Calculated properties

| Formula | Functional | Remark | Vibrational entropy (300 K) [k_B per atom] | ZPE [meV atom⁻¹] |
|---|---|---|---|---|
| amorphous B22.6Si10.4Zr4.1O62.9 | r2SCAN+rVV10 | a learned potential made the glass | 1.73 | 115 |
| amorphous Sc49Zr30Hf21 oxide | r2SCAN+rVV10 | a learned potential made the glass | 2.26 | 67.9 |
| Ti–Si–Hf–O glass (13 at.% Ti, 12.3 at.% Si, 8 at.% Hf and 66.7 at.% O) | r2SCAN+rVV10 | a learned potential made the glass | 2.02 | 84.3 |
| amorphous Sn22.5Si9.2Zn2.4O65.9 | r2SCAN+rVV10 | a learned potential made the glass | 2.23 | 77.8 |
| amorphous arsenic-antimony-selenium (35 at.% As, 31 at.% Sb and 34 at.% Se) | r2SCAN+rVV10 | a learned potential made the glass | 5.18 | 23.6 |
| amorphous Y11Hf10.6Al9.5La6.8O62.1 | r2SCAN+rVV10 | a learned potential made the glass | 2.45 | 67.4 |
| amorphous Zr20.1Al11.6Hf3.5O64.7 | r2SCAN+rVV10 | a learned potential made the glass | 2.07 | 75.0 |
| amorphous Si21.4La14.3O64.3 | r2SCAN+rVV10 | a learned potential made the glass | 2.23 | 84.6 |